Calculated properties

Formula & Space group & System & Functional & Remark & Result \\
\hline
MnWB4 & Immm & - & HISS & - & density of states within about 0.4 eV of the Fermi level 0.191 states/eV per atom; spin polarisation near the Fermi level 31.37 %; largest spin moment on one atom 4.160 μB \\
hexagonal C1 Ir1 V2 & No. 194 & - & r2SCAN meta-GGA & - & formation energy -0.62 eV per atom \\
RuZn6 & Fm-3m & (110) surface & r2SCAN meta-GGA & - & work function 4.21 eV \\
triclinic C8H6BrIN2O3 & No. 2 & - & r²SCAN+rVV10 & - & elastic constant (C24) 0.5 GPa; elastic constant (C25) 0.9 GPa; elastic constant (C26) -10.9 GPa; elastic constant (C34) -0.4 GPa; elastic constant (C35) 1.7 GPa; elastic constant (C36) -2.0 GPa \\
orthorhombic B10 Ca2 Ir1 & No. 55 & - & r2SCAN meta-GGA & - & interband ε2 (0.5 eV) 19; interband ε2 (0.75 eV) 9.7; interband ε2 (1 eV) 7.5; interband ε2 (1.25 eV) 6.4; interband ε2 (1.5 eV) 4.8; interband ε2 (2 eV) 8.7 \\
monoclinic Ir1 La8 Ni2 & No. 12 & - & r2SCAN meta-GGA & - & states at Fermi level with spin-orbit coupling 0.91 per eV per atom; cohesive energy with spin-orbit coupling 4.48 eV/atom \\
orthorhombic O8 Pb3 Sr1 Ti2 & No. 38 & - & r²SCAN-L & doubtful & mean electron effective mass 0.71 electron masses \\
V2RuRh & Amm2 & - & r²SCAN + spin-orbit coupling & - & magnetic anisotropy constant 0.092 MJ/m³ \\